With r2SCAN, we obtain for As2CaF12 (I-42d) an in-plane (ab) electron effective mass of 1.2 mₑ and an electron m* (∥ c) of 1.1 mₑ.
Calculations on In2Al3N3P2 (R3m) (+1.5% uniaxial strain along [0001]) with r2SCAN yield a mean ε_trans of -0.398 %.
With r2SCAN, we obtain for B20 FeGe (evaluated at temperature T = 600 K) a heat-carrier mean free path (median) of 12 nm, a median speed of heat-carrying phonons of 2.7 km s⁻¹ and a median relaxation time τ of the heat carriers of 3.4 ps.
Calculations on the (10-10) surface of CdZnSeS (P3m1) (ending in ZnS over CdSe, from the bulk band edges) with HSE06 yield a surface ionization potential of 6.61 eV.
With r2SCAN, we obtain for CCr2Ge (R-3m) a maximum integrated spin magnetization within an atomic sphere of 2.01 Bohr magnetons.
With r2SCAN, we obtain for Ba2O5Ta (Pnma) a conduction-band effective mass of 5.00 mₑ.
Calculations on Dy4B4O11F2 (C2/c) with r2SCAN yield a hole effective mass along the a axis of 2.3 mₑ, a hole effective mass along the b axis of 9.6 mₑ and a m_h* along c of 30 mₑ.
Calculations on CoHf2Ni (P4/mmm) with HSEsol yield a density of states N(E) averaged over approximately E_F ± 0.4 eV of 0.637 states/eV per atom.